crystal & space group & case & theory & remark & result \\
\hline
Li7VN4 & P42/nmc & electrons & r²SCAN with spin–orbit coupling & - & Seebeck coefficient at 300 K and a carrier concentration of 1e+18 cm⁻³ -583 μV/K; Seebeck coefficient at 300 K and a carrier concentration of 1e+19 cm⁻³ -385 μV/K; Seebeck coefficient at 300 K and a carrier concentration of 1e+20 cm⁻³ -194 μV/K; Seebeck coefficient at 300 K and a carrier concentration of 1e+21 cm⁻³ -55 μV/K \\
Ba2MgP2 & Cmc2_1, no. 36 & p-type transport & HSE06 with spin–orbit coupling & - & Seebeck coefficient at 300 K and a carrier concentration of 1e+18 cm⁻³ 464 μV/K; Seebeck coefficient at 300 K and a carrier concentration of 1e+19 cm⁻³ 271 μV/K; Seebeck coefficient at 300 K and a carrier concentration of 1e+20 cm⁻³ 118 μV/K; Seebeck coefficient at 300 K and a carrier concentration of 1e+21 cm⁻³ 61 μV/K \\
Bi2GeSe4 & R3m, no. 160 & p-type transport & HSE06 with spin–orbit coupling & - & Seebeck coefficient at 300 K and a carrier concentration of 1e+18 cm⁻³ 68 μV/K; Seebeck coefficient at 300 K and a carrier concentration of 1e+19 cm⁻³ 129 μV/K; Seebeck coefficient at 300 K and a carrier concentration of 1e+20 cm⁻³ 91 μV/K; Seebeck coefficient at 300 K and a carrier concentration of 1e+21 cm⁻³ 25 μV/K \\
Ca3SiO & Imma & electrons & r²SCAN with spin–orbit coupling & The undoped crystal's own electrons and holes change the coefficient by 10 μV/K or more up to 10¹⁸ per cm³ at 600 K and up to 10¹⁹ at 900 K, and the second set's often at heavier doping and lower temperature too. Those values, of which some even have their sign reversed, hang on the gap, and on giving electrons and holes the same relaxation time. r2SCAN usually makes a gap too narrow. HSE06 gives these bands a gap of 0.58 eV & Seebeck coefficient at 300 K and a carrier concentration of 1e+18 cm⁻³ -343 μV/K; Seebeck coefficient at 300 K and a carrier concentration of 1e+19 cm⁻³ -164 μV/K; Seebeck coefficient at 300 K and a carrier concentration of 1e+20 cm⁻³ -57 μV/K \\
Cs2PdAs2 & Cmcm & holes & r²SCAN with spin–orbit coupling & The undoped crystal's own electrons and holes change the coefficient by 10 μV/K or more up to 10¹⁹ per cm³ at 900 K, and the second set's often at heavier doping and lower temperature too. Those values hang on the gap, and on giving electrons and holes the same relaxation time. r2SCAN usually makes a gap too narrow. HSE06 gives these bands a gap of 1.40 eV & Seebeck coefficient at 300 K and a carrier concentration of 1e+18 cm⁻³ 640 μV/K; Seebeck coefficient at 300 K and a carrier concentration of 1e+19 cm⁻³ 442 μV/K; Seebeck coefficient at 300 K and a carrier concentration of 1e+20 cm⁻³ 254 μV/K; Seebeck coefficient at 300 K and a carrier concentration of 1e+21 cm⁻³ 101 μV/K \\
ordered CuIn0.5Al0.5SeS & P1, no. 1 & negative charge carriers (e⁻) & HSE06 with spin–orbit coupling & - & Seebeck coefficient at 300 K and a carrier concentration of 1e+18 cm⁻³ -276 μV/K; Seebeck coefficient at 300 K and a carrier concentration of 1e+19 cm⁻³ -108 μV/K; Seebeck coefficient at 300 K and a carrier concentration of 1e+20 cm⁻³ -29 μV/K \\
ZnAlPSe & R3m, no. 160 & negative charge carriers (e⁻) & HSE06 with spin–orbit coupling & - & Seebeck coefficient at 300 K and a carrier concentration of 1e+18 cm⁻³ -468 μV/K; Seebeck coefficient at 300 K and a carrier concentration of 1e+19 cm⁻³ -273 μV/K; Seebeck coefficient at 300 K and a carrier concentration of 1e+20 cm⁻³ -107 μV/K; Seebeck coefficient at 300 K and a carrier concentration of 1e+21 cm⁻³ -34 μV/K \\
LiBiF4 & I41/a & holes & HSE06 with spin–orbit coupling & - & Seebeck coefficient at 300 K and a carrier concentration of 1e+18 cm⁻³ 666 μV/K; Seebeck coefficient at 300 K and a carrier concentration of 1e+19 cm⁻³ 468 μV/K; Seebeck coefficient at 300 K and a carrier concentration of 1e+20 cm⁻³ 271 μV/K; Seebeck coefficient at 300 K and a carrier concentration of 1e+21 cm⁻³ 96 μV/K \\
ordered Hf0.5Ti0.5O2 & Cmmm, no. 65 & p-type transport & HSE06 with spin–orbit coupling & - & Seebeck coefficient at 300 K and a carrier concentration of 1e+18 cm⁻³ 578 μV/K; Seebeck coefficient at 300 K and a carrier concentration of 1e+19 cm⁻³ 380 μV/K; Seebeck coefficient at 300 K and a carrier concentration of 1e+20 cm⁻³ 190 μV/K; Seebeck coefficient at 300 K and a carrier concentration of 1e+21 cm⁻³ 55 μV/K \\
Zr2N2Se & P6_3/mmc, no. 194 & negative charge carriers (e⁻) & r²SCAN with spin–orbit coupling & The undoped crystal's own electrons and holes change the coefficient by 10 μV/K or more up to 10¹⁹ per cm³ at 900 K, and the second set's often at heavier doping and lower temperature too. Those values hang on the gap, and on giving electrons and holes the same relaxation time. r2SCAN usually makes a gap too narrow & Seebeck coefficient at 300 K and a carrier concentration of 1e+18 cm⁻³ -450 μV/K; Seebeck coefficient at 300 K and a carrier concentration of 1e+19 cm⁻³ -257 μV/K; Seebeck coefficient at 300 K and a carrier concentration of 1e+20 cm⁻³ -94 μV/K; Seebeck coefficient at 300 K and a carrier concentration of 1e+21 cm⁻³ -25 μV/K \\
LiAuF6 & R-3, no. 148 & p-type transport & r²SCAN with spin–orbit coupling & The holes are so heavy that they may hop rather than move in bands, which the calculation assumes & Seebeck coefficient at 300 K and a carrier concentration of 1e+18 cm⁻³ 810 μV/K; Seebeck coefficient at 300 K and a carrier concentration of 1e+19 cm⁻³ 611 μV/K; Seebeck coefficient at 300 K and a carrier concentration of 1e+20 cm⁻³ 413 μV/K; Seebeck coefficient at 300 K and a carrier concentration of 1e+21 cm⁻³ 217 μV/K \\
ε-HfH2 & I4/mmm, no. 139 & negative charge carriers (e⁻) & HSE06 with spin–orbit coupling & - & Seebeck coefficient at 300 K and a carrier concentration of 1e+18 cm⁻³ -5 μV/K; Seebeck coefficient at 300 K and a carrier concentration of 1e+19 cm⁻³ -5 μV/K; Seebeck coefficient at 300 K and a carrier concentration of 1e+20 cm⁻³ -5 μV/K; Seebeck coefficient at 300 K and a carrier concentration of 1e+21 cm⁻³ -6 μV/K \\